Simulation summary

| Crystal | Symmetry | Functional | Result |
|---|---|---|---|
| Ge1 Hf1 O8 Ti2 | Pm, #6 | DFT (PBEsol) | unit cell volume (Z = 1) 206.4 Å³ |
| In3Al3Sb2As4 | P3m1 | hybrid DFT (HSE06) | unit cell volume (Z = 1) 333.2 Å³ |
| Hg1 Se4 Te2 Zn5 | P31m, #157 | hybrid DFT (HSE06) | unit cell volume (12 atoms) 311.9 Å³ |
| PdCuIn2 | P-3m1 | r2SCAN+D3(BJ)+SOC | unit cell volume 76.49 Å³; number of atoms in the cell 4 |
| As1 Ge1 Te2 | P4/mmm, #123 | r2SCAN+rVV10 | unit cell volume 102.4 Å³; number of formula units Z 1; volume per atom 25.60 Å³ |
| BaCo(PO4)F | P212121 | r2SCAN+U | unit cell volume 423.4 Å³; number of formula units Z 4; volume per atom 13.23 Å³ |
| Sn1 Te2 Y3 | C2/c, #15 | r2SCAN+rVV10 | unit cell volume (Z = 4) 706.6 Å³ |
| baddeleyite-type TiO2 | P21/c | DFT (r2SCAN) | unit cell volume (12 atoms) 116.0 Å³ |
| Bi1 Nb1 O4 | C2/c, #15 | r2SCAN+D3(BJ)-ATM | unit cell volume 313.6 Å³; number of atoms in the cell 24 |
| P3 Tl1 Zn4 | R-3m, #166 | r2SCAN+rVV10 | unit cell volume (hexagonal axes) 472.3 Å³; number of atoms in the cell 24 |
| B8 Gd1 Y1 | Cmmm, #65 | DFT (r2SCAN) | unit cell volume (Z = 4) 408.8 Å³ |
| Ga2 O5 Si1 | Cmcm, #63 | DFT (r2SCAN) | unit cell volume 320.2 Å³; number of formula units Z 4 |
| O1 Ta1 | Pm-3m, #221 | SCAN | unit cell volume (6 atoms) 73.84 Å³ |
| Rh1 Te2 Y6 | Pnma, #62 | r2SCAN+rVV10 | unit cell volume 1001 Å³; number of atoms in the cell 36 |
| Hf3Sc2Zn | P4/mmm | PET-OMat-S (machine-learned potential) | unit cell volume (6 atoms) 129.0 Å³; volume per atom 21.50 Å³ |
| Al1 Co1 Nd2 O6 | R-3, #148 | r2SCAN+U | unit cell volume (hexagonal axes, 30 atoms) 319.8 Å³; volume per atom 10.66 Å³ |